First-principles data

Task: estimate the r²SCAN result for cubic HfRbCsCl6 [F-43m, no. 216].
Answer: ΔHf -2.3 eV per atom

Task: estimate the PBEsol result for trigonal Pb2SrF6 [P-3m1, no. 164].
Answer: ΔHf -2.9 eV per atom

Q: What does PBE give for trigonal Ga2BP3 [P3m1, no. 156]?
A: The ΔHf is -0.2 eV per atom.

Task: estimate the r²SCAN result for trigonal MoW3O8 [P3m1, no. 156].
Answer: ΔHf -2.0 eV per atom

Q: What does r²SCAN give for CaCuAl2 [Cmcm]?
A: The ΔHf is -0.4 eV per atom.

Q: What does r2SCAN+rVV10 give for hexagonal ThSrN2 [P63/mmc, no. 194]?
A: The ΔHf is -1.6 eV per atom.

Task: estimate the r²SCAN result for hexagonal ZrScS2 [P63/mmc, no. 194].
Answer: ΔHf -1.9 eV per atom

Task: estimate the PBEsol result for orthorhombic SbAsF6 [Fdd2, no. 43].
Answer: ΔHf -2.2 eV per atom

Task: estimate the MS2 result for trigonal NbTa3C2 [P3m1, no. 156] (remark: doubtful: it includes the strain energy of another functional's geometry).
Answer: ΔHf -0.6 eV per atom

Task: estimate the r2SCAN+rVV10 result for orthorhombic Pt2SeS4 [Cmcm, no. 63].
Answer: ΔHf -0.2 eV per atom

Task: estimate the r²SCAN result for rhombohedral Al2TiMgLi4 [R-3m, no. 166].
Answer: ΔHf 0.0 eV per atom

Task: estimate the r²SCAN result for trigonal NaHS [P3112, no. 151].
Answer: ΔHf -0.8 eV per atom
As measured, NaHS (R-3m) has a formation enthalpy of -56.5 kcal/mol (298 K).